DFT results

LiCeTeSe [R3m] by r2SCAN+rVV10 -> calculated smallest direct band-gap energy E$_g$,dir 0.87 eV, calculated electronic band gap E$_g$ with SOC included 0.82 eV